Calculated properties

With r²SCAN with HSE06 band edges, we obtain for S_N in monoclinic Sr5Ge2N6 [C2/c] (site 8f at 0.22 0.07 0.44) a trap level Et − Ev (+/−) of 2.02 eV. With r²SCAN, we obtain for hexagonal intermetallic Ti6NiSn2 [P-62m] (remark: metallic, and in good metals electrons carry most of the heat) a bulk modulus divided by modulus of rigidity of 2.02, a longitudinal wave velocity of 5.65 km s⁻¹, a S-wave velocity VS of 3.08 km s⁻¹, an average elastic wave velocity vm of 3.44 km s⁻¹, a ΘD of 394 K and a minimum phonon thermal conductivity of 0.97 W/m·K. Calculations on monoclinic Rb2LiBO3 [C2] with r²SCAN yield an energy above the hull (EAH) of 0.0 meV/atom, an atomization energy per atom of 4.73 eV/atom and a ρ of 3.73 g cm⁻³. With r²SCAN+rVV10, we obtain for Ba2GaTiSe5 [Cmc21] a Vzz(Ga) of -4.11 ×10²¹ V/m², an EFG asymmetry parameter η at the Ga site of 0.52, an absolute value of eQV_zz/h at the gallium nucleus of 17.0 MHz, a highest nuclear quadrupole resonance frequency of gallium of 8.87 MHz, a Vzz(Ti) of 5.92 ×10²¹ V/m² and an EFG asymmetry parameter η at the Ti site of 0.18. With HSE, we obtain for a Ga_As-V_As pair in ZB GaAs (remark: Ga_As–v_As(-3) can rearrange into a lower defect; Ga_As–v_As can rearrange into a lower defect; shallow levels aren't counted) a lowest charge at which the defect is stable of -3 e. Calculations on orthorhombic intermetallic BaMg5Zn2 [Immm] with r²SCAN yield a formation energy per atom of -0.13 eV/atom. Calculations on Si vacancy in TiFeRuSi [F-43m] (in the growth that favours it most) with r²SCAN with HSE06 band edges (remark: further charges may be stable) yield a formation energy at the VBM for charge state -4 of 5.59 eV. With r²SCAN, we obtain for orthorhombic intermetallic SrAuIn [Pnma] a first-shell Sr bond distance (max.) of 4.091 Å. Calculations on hexagonal Sc2Zr10Ga4C7Br [P63/mmc] with r²SCAN yield an atomic volume of 16.3 Å³/atom. With r²SCAN, we obtain for monoclinic CsCr5Se8 (cesium chromium selenide) [C2/m] a bulk modulus divided by modulus of rigidity of 1.63, a longitudinal wave velocity of 4.20 km s⁻¹, a S-wave velocity VS of 2.44 km s⁻¹, an average elastic wave velocity vm of 2.71 km s⁻¹, a ΘD of 286 K and a minimum phonon thermal conductivity of 0.63 W/m·K. Calculations on orthorhombic BaIn2Sb4 (barium indium antimonide) [Pnma] (temperature: 600, bands: hse06, carriers: holes, doping: 19) with strained cells' levels (r²SCAN, without spin-orbit coupling) yield a deformation potential E_def of the valence band of 1.3 eV. With r²SCAN, we obtain for KBrO4 [Pnma] a potassium 3p occupation number per atom of 6.0, an occupied K 3p band center relative to the valence band maximum of -10.23 eV, a bromine 4p occupation number per atom of 1.7, an occupied Br 4p band center relative to the valence band maximum of -5.91 eV, an oxygen 2p occupation number per atom of 4.8 and an occupied O 2p band center relative to the valence band maximum of -1.78 eV.